When Co₂PdSi₂ (P4/mbm) is calculated with r2SCAN, the ΔE_hull is 82 meV per atom, the cohesive energy (E_coh) is 4.99 eV/atom, the electronic DOS g(EF) is 0.47 per eV per atom, the Sommerfeld constant without mass enhancement is 5.55 mJ/(mol K²) and the ρ_calc is 8.06 g cm⁻³. We ran r2SCAN on Li3Mn2PuSe6 (C2/m) and found that its ΔE_hull is 12 meV per atom, its cohesive energy (E_coh) is 3.72 eV/atom, its electronic DOS g(EF) is 0.34 per eV per atom, its Sommerfeld constant without mass enhancement is 9.7 mJ/(mol K²), its ρ_calc is 5.66 g cm⁻³ and its formation energy per atom including spin-orbit coupling is -1.258 eV/atom. When MoNi₂Pd₅ (Pbam) is calculated with r2SCAN, the ΔE_hull is 72 meV per atom, the cohesive energy (E_coh) is 4.43 eV/atom, the electronic DOS g(EF) is 0.76 per eV per atom, the Sommerfeld constant without mass enhancement is 14.24 mJ/(mol K²) and the ρ_calc is 11.16 g cm⁻³. We ran r2SCAN on Ti₂Ni₂Sn (P4/mbm) and found that its ΔE_hull is 43 meV per atom, its cohesive energy (E_coh) is 4.85 eV/atom, its electronic DOS g(EF) is 0.55 per eV per atom, its Sommerfeld constant without mass enhancement is 6.45 mJ/(mol K²), its ρ_calc is 7.48 g cm⁻³ and its formation energy per atom including spin-orbit coupling is -0.465 eV/atom.